ordered YAs0.25P0.75 (space group No. 65) by DFT (r2SCAN) (remark: metallic, and in good metals electrons carry most of the heat) => B/G 1.40, P-wave velocity VP 6.06 km s⁻¹, transverse sound velocity 3.66 km s⁻¹, Debye sound velocity vD 4.05 km s⁻¹, Debye characteristic temperature 422 K, minimum lattice contribution to the thermal conductivity 0.91 W m-1 K-1
anti-Ruddlesden-Popper Ca4Sb2O (space group I4/mmm) by r²SCAN+SOC => undoped Seebeck coefficient at 600 K -196 μV/K, undoped Seebeck coefficient at 900 K -133 μV/K